First-principles data

When LiMgVO4 (Cmcm) is calculated with r2SCAN, the DOS effective mass m_d* of the conduction band is 5.1 m₀, the effective conduction band density of states (300 K) is 2.9e+20 cm⁻³, the spacing of the two lowest CBs is 0.03 eV, the effective hole mass is 1.8 m₀, the hole DOS effective mass is 2.2 m₀ and the effective density of states in the valence band at 300 K is 8.3e+19 cm⁻³.

When TbNbO4 (C2/c) is calculated with r2SCAN, the DOS effective mass m_d* of the conduction band is 3.7 m₀, the effective conduction band density of states (300 K) is 1.8e+20 cm⁻³, the spacing of the two lowest CBs is 0.00 eV, the effective hole mass is 2.2 m₀, the hole DOS effective mass is 2.7 m₀ and the effective density of states in the valence band at 300 K is 1.1e+20 cm⁻³.

We ran r²SCAN+rVV10 on Cs3ScNp2Te6 (C2/m) and found that its DOS effective mass m_d* of the conduction band is 0.80 m₀, its effective conduction band density of states (300 K) is 1.8e+19 cm⁻³, its energy separation to the next conduction band of the same spin is 0.21 eV, its separation between E_c↑ and E_c↓ is 0.24 eV, its effective hole mass is 0.69 m₀ and its hole DOS effective mass is 0.54 m₀.

We ran r²SCAN+rVV10 on Tl2BiAuBr6 (P1) and found that its DOS effective mass m_d* of the conduction band is 1.1 m₀, its effective conduction band density of states (300 K) is 2.7e+19 cm⁻³, its spacing of the two lowest CBs is 0.62 eV, its effective hole mass is 1.5 m₀, its hole DOS effective mass is 3.1 m₀ and its effective density of states in the valence band at 300 K is 1.3e+20 cm⁻³.

When CuHfF6 (C2/m) is calculated with r2SCAN, the DOS effective mass m_d* of the conduction band is 32 m₀, the effective conduction band density of states (300 K) is 4.5e+21 cm⁻³, the energy separation to the next conduction band of the same spin is 4.05 eV, the effective hole mass is 41 m₀, the hole DOS effective mass is 18 m₀ and the effective density of states in the valence band at 300 K is 2e+21 cm⁻³.

We ran r2SCAN on CoHf6Cl15 (Im-3m) and found that its DOS effective mass m_d* of the conduction band is 3.1 m₀, its effective conduction band density of states (300 K) is 1.4e+20 cm⁻³, its spacing of the two lowest CBs is 0.00 eV, its effective hole mass is 1.2 m₀, its hole DOS effective mass is 2.4 m₀ and its effective density of states in the valence band at 300 K is 9.2e+19 cm⁻³.

We ran r²SCAN+U+rVV10 on Tl3PbMn2Cl9 (P-3m1) and found that its DOS effective mass m_d* of the conduction band is 1.6 m₀, its effective conduction band density of states (300 K) is 5.3e+19 cm⁻³, its energy separation to the next conduction band of the same spin is 0.00 eV, its effective hole mass is 2.7 m₀, its hole DOS effective mass is 4.5 m₀ and its effective density of states in the valence band at 300 K is 2.4e+20 cm⁻³.

We ran r2SCAN on La6CoGe2S14 (P3) and found that its DOS effective mass m_d* of the conduction band is 8.7 m₀, its effective conduction band density of states (300 K) is 6.4e+20 cm⁻³, its energy separation to the next conduction band of the same spin is 0.59 eV, its separation between E_c↑ and E_c↓ is 0.81 eV, its effective hole mass is 3.7 m₀ and its hole DOS effective mass is 4.3 m₀.

We ran r2SCAN on K2Np(BO3)2 (R-3m) and found that its DOS effective mass m_d* of the conduction band is 16 m₀, its effective conduction band density of states (300 K) is 1.6e+21 cm⁻³, its energy separation to the next conduction band of the same spin is 0.11 eV, its effective hole mass is 24 m₀, its hole DOS effective mass is 23 m₀ and its effective density of states in the valence band at 300 K is 2.7e+21 cm⁻³.

When FeVO4·H2O (P-1) is calculated with r²SCAN+U, the DOS effective mass m_d* of the conduction band is 14 m₀, the effective conduction band density of states (300 K) is 1.3e+21 cm⁻³, the energy separation to the next conduction band of the same spin is 0.01 eV, the effective hole mass is 6.1 m₀, the hole DOS effective mass is 5.7 m₀ and the effective density of states in the valence band at 300 K is 3.5e+20 cm⁻³.

We ran r2SCAN on LiRa4Sb3O12 (Im-3m) and found that its DOS effective mass m_d* of the conduction band is 0.36 m₀, its effective conduction band density of states (300 K) is 5.3e+18 cm⁻³, its spacing of the two lowest CBs is 3.74 eV, its effective hole mass is 3.2 m₀, its hole DOS effective mass is 10 m₀ and its effective density of states in the valence band at 300 K is 8.2e+20 cm⁻³.

We ran r²SCAN+rVV10 on Na2MgSiSe4 (I-4) and found that its DOS effective mass m_d* of the conduction band is 0.26 m₀, its effective conduction band density of states (300 K) is 3.3e+18 cm⁻³, its spacing of the two lowest CBs is 0.92 eV, its effective hole mass is 2.0 m₀, its hole DOS effective mass is 5.4 m₀ and its effective density of states in the valence band at 300 K is 3.1e+20 cm⁻³.